Simulation summary

When CaRuO3 in R-3c is calculated with r²SCAN, the interband part of Im ε(ω) at a photon energy of 3 eV is 6.4 and the interband part of Im ε(ω) at a photon energy of 5 eV is 3.5.
We ran AM05 on Fe4 Si3 Ti1 in P4/mmm (remark: doubtful: it includes the strain energy of another functional's geometry) and found that its formation energy per atom is -0.77 eV atom⁻¹.
When Ga1 Ta1 in Cmmm is calculated with GGA-PBEsol, the mean atomic volume is 16.1 Å³ per atom.
We ran r²SCAN+rVV10 on As2O5 in C2/c and found that its magnetic moment is 0.00 Bohr magnetons per atom.
We ran r²SCAN on Cd2 Ge3 O8 in C2/m and found that its energy offset between the first and second valence bands is 0.25 eV.
We ran r²SCAN on a pair made of Be incorporated on the B sublattice and Si incorporated on the B sublattice in B1 N1 in F-43m and found that its lowest total energy found for defects 3.61 Å apart minus that of the nearest pair in the 0 charge state is 0.26 eV.
We ran r²SCAN+rVV10 on BaGdCl5 in C2/c and found that its mean atomic volume is 25.6 Å³ per atom.
When ordered SnTe0.5Se1.5 in Pm (600 K) is calculated with r²SCAN+rVV10, the intragranular κ_lat along the a axis (grain size 100 nm) is 0.33 W/m-K, the lattice thermal conductivity κL of an individual 100 nm crystallite along the b axis is 2.3 W/m-K and the lattice thermal conductivity along the c axis within a single 100 nm grain is 2.3 W/m-K.
We ran r²SCAN on the (100) face of La3 N8 Ta3 in Pc and found that its surface energy σ is 1.31 J m-2.
When Ir1 Si1 Ti1 in P-62m is calculated with HSE, the average DOS within approximately ±0.2 eV of the Fermi level is 0.360 states/eV per atom.
We ran r²SCAN+D3(BJ)-ATM on Al2 Se5 in I4/m and found that its mean atomic volume is 24.4 Å³ per atom.
When H1 Ta1 in Cccm is calculated with r²SCAN, the Bader partial charge averaged over Ta sites is 0.74 e and the Bader partial charge averaged over H sites is -0.74 e.
We ran r²SCAN+rVV10 on As3 Ba4 in I-43d and found that its magnitude of e²qQ/h at the As site is 11.5 MHz and its highest ν_NQR(As) is 5.75 MHz.
We ran HSE on Ba3 Fe1 O6 Sb2 in C2/m and found that its size of the largest magnetic moment inside any iron atomic sphere is 3.41 Bohr magnetons.
We ran r²SCAN with HSE06 band edges on Mg incorporated on the Li sublattice in Br3 C1 Li1 N2 Sr2 in Fd-3m (optimal growth conditions for forming the defect) (remark: further charges may be stable) and found that its formation energy at the VBM for charge state +1 is -2.20 eV and its formation energy at the VBM for charge state -1 is 7.25 eV.
We ran rVV10 on thio-LISICON Li4GeS4 and found that its formation energy per atom is -1.13 eV atom⁻¹.